## trigonal CdHgS2 (space group P3m1), (11-20) slab, 10.4 Å film
PBEsol results
mean nearest-neighbor separation: 2.474 angstrom
geometric slab thickness excluding atomic radii: 8.588 angstrom
minimum nearest-neighbour distance: 2.389 angstrom